Calculated properties

According to r2SCAN, Cs2LiPS4 [Fddd, no. 70] has a net moment of 0.00 μB/formula unit. At the r2SCAN level, wurtzite zinc selenide [P6_3mc, no. 186] shows a net moment of 0.00 μB/formula unit. According to r2SCAN+rVV10, sodium silver oxide (NaAgO) [I4/mmm, no. 139] has a net moment of 0.00 μB/formula unit. According to r2SCAN, α-MoSi2 [I4/mmm] has a net moment of 0.00 μB/formula unit. At the r2SCAN level, Y5Ni2 intermetallic [C2/c, no. 15] shows a net moment of 0.00 μB/formula unit. According to r2SCAN+rVV10, Ti3Nb4C [C2/m] has a net moment of 0.00 μB/formula unit. According to r2SCAN, CaRhIn2 [Cmcm] has a net moment of 0.00 μB/formula unit. According to PBEsol, niobium rhodium antimonide (NbRhSb) [F-43m, no. 216] has a net moment of 0.57 μB/formula unit. At the PBEsol level, MnCdSb2S2 [Pm, no. 6] (remark: another spin order may be lower) shows a net moment of 2.70 μB/formula unit. At the r2SCAN level, scandium osmium oxide (ScOsO4) [P2/c, no. 13] shows a net moment of 0.00 μB/formula unit. At the r2SCAN level, strontium yttrium copper oxide (SrY3Cu4O8) [R-3m, no. 166] shows a net moment of 1.00 μB/formula unit. At the r2SCAN level, magnesium nickel tin oxide (MgNiSnO4) [Imma, no. 74] shows a net moment of 0.00 μB/formula unit.